With r2SCAN, we obtain for TlKF4 (P4/mmm, tetragonal) a magnetic moment of 0.00 μB per formula unit. With r2SCAN, we obtain for Ni2Ge (P-62m, hexagonal) a net moment of 0.00 μB per formula unit. Calculations on InScSe2 (R-3m, rhombohedral) with r2SCAN yield a net moment per formula unit of 0.00 μB. With revPBE, we obtain for CrAgS2 (R3m, rhombohedral) (remark: other calculations of this phase find no net moment) a net magnetic moment per formula unit of 3.0 μB.